r²SCAN+rVV10 run on holmium(10-10) (P63/mmc) on lutetium niobate (010) (C2/c) finished: smallest cross-interface atomic separation = 2.25 Å, interfacial dipole = -0.52 eV
r²SCAN+rVV10 run on AlGaAs2(001) (P-4m2) [zincblende (100)] on zinc chromite (100) (Fd-3m) finished: smallest cross-interface atomic separation = 1.90 Å, interfacial dipole = -0.81 eV
r²SCAN+rVV10 run on Ca4Bi2O(001) (I4/mmm) on silica(10-11) (P3221), lattice match 2 finished: smallest cross-interface atomic separation = 2.15 Å
r²SCAN+rVV10 run on P-6m2 WN(10-12) on Im-3m W(110), fit 4 finished: smallest cross-interface atomic separation = 2.60 Å
r²SCAN+rVV10 run on niobium nitride (100) (Fm-3m) on gallium nitride (10-10) (P63mc) finished: smallest cross-interface atomic separation = 2.09 Å, interfacial dipole = -1.40 eV
r²SCAN+rVV10 run on Fm-3m Au(111) on I4/mmm Ca2ZnN2(001) finished: smallest cross-interface atomic separation = 3.06 Å, interfacial dipole = 2.97 eV
r²SCAN+rVV10 run on P3221 SiO2(10-10) on P21/c TaON(100) finished: smallest cross-interface atomic separation = 1.64 Å
r²SCAN+rVV10 run on silica(01-11) (P3221) on germanium monosulfide (100) (Pnma) finished: smallest cross-interface atomic separation = 1.82 Å
r²SCAN+rVV10 run on yttrium monosilicide (001) (Cmcm) on magnesium aluminate (110) (Fd-3m) finished: smallest cross-interface atomic separation = 2.16 Å, interfacial dipole = 0.09 eV
r²SCAN+rVV10 run on LaRh2(100) (Fd-3m) on molybdenum trioxide (100) (Pnma) finished: smallest cross-interface atomic separation = 2.09 Å, interfacial dipole = -3.79 eV
r²SCAN+rVV10 run on vanadium dihydride (111) (Fm-3m) on SrGeTeO6(0001) (P312) finished: smallest cross-interface atomic separation = 2.82 Å, interfacial dipole = 0.336 eV
r²SCAN+rVV10 run on Pm-3n V3Sn(111) on P63/m Ba4Ta2O9(0001) finished: smallest cross-interface atomic separation = 1.90 Å